DFT results

r2SCAN+rVV10 gives Rb₃KNa₂Bi₂ in P3m1 an isochoric heat capacity (50 K) of 131.2 J/(mol K), an isochoric heat capacity (100 K) of 176.0 J/(mol K), an isochoric heat capacity (200 K) of 192.8 J/(mol K), an isochoric heat capacity (298 K) of 196.8 J/(mol K), an isochoric heat capacity (600 K) of 199.2 J/(mol K) and an isochoric heat capacity (1000 K) of 199.2 J/(mol K). r2SCAN+rVV10 predicts that SnCa$_3$Se$_4$ in P4/mmm has an isochoric heat capacity (50 K) of 75.2 J/(mol K), an isochoric heat capacity (100 K) of 144.8 J/(mol K), an isochoric heat capacity (200 K) of 183.2 J/(mol K), an isochoric heat capacity (298 K) of 192.0 J/(mol K), an isochoric heat capacity (600 K) of 197.6 J/(mol K) and an isochoric heat capacity (1000 K) of 199.2 J/(mol K).